| Compound | Symmetry | Method | Remark | Total magnetic moment [μB/formula unit] |
|---|---|---|---|---|
| Cs2LiMnF6 | Fm-3m, cubic | PBE+U | another spin order may be lower | 4.0 |
| thallium(III) oxide fluoride | Pmn2_1, orthorhombic | HSE06 | - | 0.00 |
| MnNiTe2 | P-3m1 | PBE | - | 3.30 |
| Mn2PI | P3m1, trigonal | rev-vdW-DF2 | - | 0.03 |
| RbSrBO3 | P213 | r2SCAN | - | 0.00 |
| Fe2NiRh5 | I4/mmm | r2SCAN | - | 9.51 |
| TaMo2Se4S2 | R3m | r2SCAN+rVV10 | - | 0.58 |
| rock-salt cobaltous oxide | Fm-3m, cubic | r2SCAN | - | 0.00 |
| Ba3Fe2O5 | Immm | r2SCAN | other calculations of this phase find no net moment | 7.57 |
| Zn4TeSe3 | R3m | r2SCAN+rVV10 | - | 0.00 |
| NaGd3F10 | Fm-3m, cubic | PBE+U | another spin order may be lower | 21.0 |
| Gd15CuSi8O40 | P1, triclinic | r2SCAN | the magnetic order is undecided | 19.00 |